Calculated properties

At the the Bethe-Salpeter equation for an X-ray absorption spectrum (on r2SCAN's bands) level, Nd3TaO7 (space group Cmcm) shows a cross-section at the first peak of the O K edge by the Bethe-Salpeter equation of 1.38 Mb.